Computed values

When RhZn (Pm-3m, No. 221) is calculated with DFT (r2SCAN), the bulk modulus is 196 GPa.
When Ba6Sn2N (P21/c, No. 14) is calculated with DFT (r2SCAN), the bulk modulus is 19 GPa.
We ran SevenNet-0 (machine-learned potential) on In3Al2P4As (R3m, No. 160) and found that its bulk modulus is 60 GPa.
We ran PET-OMAD-S (machine-learned potential) on Zr7Au (P4/mmm, No. 123) (remark: doubtful: it relaxed to a cell whose proportions differ from the given one's by over 8%) and found that its bulk modulus is 95 GPa.